## K2NiCrSe4 (Fddd)
r2SCAN+rVV10 results
n(Se 4p) per atom summed over filled states: 4.7
selenium 4p band centre (filled states only, Fermi level at zero): -2.87 eV

## IrAmRa₂O₆ (Fm3̄m)
r2SCAN meta-GGA results
CIELAB lightness L*: 32
colour parameter a*: -9
color parameter b*: -19
CIELAB chroma C*: 21

## TiMgO₃ (R3̄), R3̄ site ordering, fraction of unlike pairs = 62%
HSE06 hybrid DFT results
calculated bandgap: 4.73 eV
experiment: TiMgO3 (geikielite, R-3): band gap 3.7 eV

## La3Ni3Zn (Cmcm)
r2SCAN meta-GGA results
average Bader volume per La atom: 23.6 Å^3
average Bader volume per Ni atom: 19.2 Å^3
average Bader volume per Zn atom: 18.7 Å^3